Compound & Symmetry & Theory & Calculated band gap [eV] \\
\hline
YCoZn & Amm2 & r2SCAN & 0.00 \\